{"compound": "Nb2PdSe2S4", "space_group": "C2/m", "method": "r²SCAN+rVV10", "shear modulus [GPa]": 24.4, "Young's modulus [GPa]": 61.8, "Poisson ratio": 0.26, "density [g/cm³]": 5.25, "hydrostatic bulk modulus [GPa]": 33.9, "universal anisotropy index": 3.4}
{"compound": "ordered Mg0.8Zn0.2S", "space_group": "R-3m", "method": "r²SCAN", "formation energy [eV per atom]": -1.47}
{"compound": "Sc2NCl2", "space_group": "P-3m1", "method": "rev-vdW-DF2", "formation energy [eV per atom]": -2.21}
{"compound": "Rb3I2Cl", "space_group": "Cmcm", "method": "r²SCAN+rVV10", "formation energy [eV per atom]": -2.00}
{"compound": "karrooite (MgTi2O5)", "lab value": "band gap = 3.4 eV (pseudobrookite)", "method": "HSE", "computed band gap [eV]": 4.48}
{"compound": "MgGaBi(02-21) surface", "space_group": "P3m1", "method": "r²SCAN+rVV10", "surface energy [J/m²]": 0.40}
{"compound": "Rb3SiS3", "space_group": "C2/m", "method": "r²SCAN+rVV10 shifted to the HSE06 gap", "onset of direct absorption at 1 per μm [eV]": 3.97, "computed onset above band gap [eV]": 0.25, "onset of direct absorption at 10 per μm [eV]": 4.50, "direct absorption at 589 nm [per μm]": 0.00, "efficiency of an ideal solar cell 0.5 μm thick by direct absorption [%]": 0.0}
{"compound": "RhPd2In3", "space_group": "P4/mmm", "method": "r²SCAN", "field gradient Vzz (Rh) [×10²¹ V/m²]": 0.50, "field gradient's asymmetry (Rh)": 0.00, "field gradient Vzz (Pd) [×10²¹ V/m²]": 0.97, "field gradient's asymmetry (Pd)": 0.00, "quadrupole coupling size (Pd) [MHz]": 15.5, "highest NQR line (Pd) [MHz]": 4.65}